Computed values

Ca3GeO (Pnma) / r2SCAN / unit cell volume 417.4 Å³ / number of atoms in the cell 20 / volume per atom 20.87 Å³
VSc3KP4 (P-43m) / PET-OMat-S (machine-learned potential) / cell volume V (Z = 1) 247.9 Å³
Ga4Pb4GeS12 (P-421c) / HSE06+D3 / cell volume V (Z = 2) 945.4 Å³
ZnCd2S2Se (Imm2) / PET-OMAD-S (machine-learned potential) / cell volume V 286.3 Å³ / number of atoms in the cell 12 / volume per atom 23.86 Å³
Nb6FeRh (Pm-3) / PBEsol / unit cell volume 129.6 Å³ / number of atoms in the cell 8
Al6Zn6ScY2 (Fmmm) / r2SCAN+rVV10 / cell volume (60 atoms) 1058 Å³
FeIn2GaO6 (P-6m2) / r2SCAN+U / unit cell volume (Z = 1) 116.6 Å³
AlGe3N5 (P21) / HSE06 / volume of the unit cell (Z = 4) 438.8 Å³
Tl3ClBr2 (P-6m2) / PBE / volume of the unit cell 223.3 Å³ / number of atoms in the cell 6
Zn2PtPd (P4/mmm) / r2SCAN / cell volume 56.12 Å³ / number of atoms in the cell 4
Ti3Ru2Al (P4/mmm) / r2SCAN / conventional cell volume 89.32 Å³ / number of atoms in the cell 6
BiRb2SbF8 (P21) / r2SCAN / conventional cell volume (Z = 2) 409.0 Å³